{"compound": "AlPd2ScSr", "space_group": "I-4m2, #119", "method": "r2SCAN", "mean Bader charge (Sr) [e]": 1.35, "mean Bader charge (Sc) [e]": 1.50, "mean Bader charge (Pd) [e]": -1.93, "mean Bader charge (Al) [e]": 1.01}
{"compound": "Bi2NiFeHf2", "space_group": "I-42d, #122", "method": "r2SCAN", "highest phonon frequency [cm-1]": 282, "highest longitudinal phonon frequency at gamma [cm-1]": 280, "mean phonon frequency [cm-1]": 150, "Debye temperature of the mean phonon frequency [K]": 288, "widest phonon gap [cm-1]": 29, "zero point energy [meV/atom]": 27.9}
{"compound": "C18H16CdN14O2", "space_group": "P-1, #2", "method": "r²SCAN+rVV10", "energy above hull [meV/atom]": 238, "cohesive energy [eV/atom]": 4.95, "density [g/cm³]": 1.98}
{"compound": "In2TeSe2", "space_group": "I4_1md, #109", "system": "electrons in the conduction band", "method": "r²SCAN + spin-orbit coupling", "Seebeck coefficient at 300 K (doping 1e+18 per cm³) [μV/K]": -290, "Seebeck coefficient at 300 K (doping 1e+19 per cm³) [μV/K]": -119, "Seebeck coefficient at 300 K (doping 1e+20 per cm³) [μV/K]": -34}
{"compound": "CaB6", "space_group": "Pm-3m", "method": "HSEsol", "isotropic shear modulus [GPa]": 91.2, "isotropic Young's modulus [GPa]": 230, "isotropic Poisson's ratio": 0.258, "elastic constant C11 [GPa]": 466, "elastic constant C12 [GPa]": 4.6, "elastic constant C13 [GPa]": 4.6, "experiment": "Young's modulus = 451.11 GPa (293 K)"}
{"compound": "film of fcc Au(110) on tetragonal ScVO4(101)", "method": "r²SCAN+rVV10", "remark": "this method failed a lab check: work of separation", "work of separation [J/m²]": 0.702}
{"compound": "SrRuO4Cl", "space_group": "P-1", "method": "r²SCAN shifted to the HSE06 gap", "refractive index at 589 nm (at 49° from c)": 1.66, "refractive index at 589 nm (nearly perpendicular to the bc plane)": 1.91, "refractive index at 589 nm (at 37° from b)": 2.13}
{"compound": "Mn2Ba2As2O (001)", "space_group": "C2/m, #12", "system": "terminated by Ba over As, from the bulk band edges", "method": "r2SCAN", "surface ionization energy [eV]": 3.0}
{"compound": "W3B2", "space_group": "P4/mbm, #127", "method": "r2SCAN", "energy of formation [eV per atom]": -0.3}
{"compound": "Ni5Co2Cu4", "space_group": "Cm", "method": "PBEsol", "energy of formation [eV per atom]": 0.1}
{"compound": "PdHf2Sb", "space_group": "P2_1/m, #11", "method": "r2SCAN", "plasma frequency [eV]": 2.94, "rms Fermi velocity [×10⁵ m/s]": 3.55, "resistivity times mean free path [×10⁻¹⁶ Ω m²]": 22.0, "lowest plasma frequency [eV]": 2.23, "highest plasma frequency [eV]": 3.82, "resistivity times mean free path along best axis [×10⁻¹⁶ Ω m²]": 13.4}
{"compound": "RbPuSiS4", "space_group": "P-1", "method": "r²SCAN+rVV10", "electron mass (at 5° from [1−10]) [m_e]": 3.4, "electron mass (at 3° from [110]) [m_e]": 47}
{"compound": "Al4Rh5Ni", "space_group": "P4/mmm, #123", "method": "r²SCAN + spin-orbit coupling", "orbital moments (spins along c, Ni) [μB]": 0.098, "orbital moments (spins along a, Ni) [μB]": 0.084}
{"compound": "SnGaAgTe4", "space_group": "I-4, #82", "method": "r²SCAN shifted to the HSE06 gap + spin-orbit coupling", "refractive index at 589 nm (across c)": 3.76, "refractive index at 589 nm (along c)": 3.81}
{"compound": "Cd5Te4Se", "space_group": "I-4, #82", "method": "r²SCAN+rVV10", "volume [Å³ per atom]": 33}
{"compound": "InP", "system": "Sn_In–Sn_In", "method": "r2SCAN", "binding energy (positive if they attract) (Sn_In(+1) + Sn_In(+1) → Sn_In–Sn_In(+2)) [eV]": -0.28}
{"compound": "Sc2Hf3NbN6", "space_group": "C2/m", "system": "neutral Sc-on-Hf antisite (site 2 of 2), 36-atom cell, from the pure elements", "method": "r2SCAN", "remark": "doubtful", "defect formation energy [eV]": -0.7}
{"compound": "Ba2YUS6", "space_group": "P21/c", "method": "HSE06", "calculated least direct gap [eV]": 2.64}
{"compound": "InBi", "space_group": "Pm-3m", "method": "r2SCAN", "density [g/cm³]": 9.23, "energy above competing phases [meV/atom]": 195, "cohesive energy [eV/atom]": 2.23, "states at Fermi level [per eV per atom]": 0.53}
{"compound": "Fm-3m Ag(111) on I4/mcm Nb5Ge3(101)", "method": "r²SCAN+rVV10", "work of separation [J/m²]": 2.35, "shortest distance across [Å]": 2.68, "contact potential [eV]": 0.495}
{"compound": "La2MgAl", "space_group": "P4/mmm", "method": "r2SCAN", "volume [Å³ per atom]": 30}
{"compound": "NbTiO4", "space_group": "I4_1md, #109", "method": "r²SCAN+U", "bulk modulus [GPa]": 206}
{"compound": "PtSrSi2Ge", "space_group": "I4mm, #107", "method": "HSEsol", "density of states within about 0.4 eV of the Fermi level [states/eV per atom]": 0.241}
{"compound": "Cd2BeO3", "space_group": "Imm2, #44", "method": "HSE06", "longest distance from O to its first shell of neighbours [Å]": 1.820}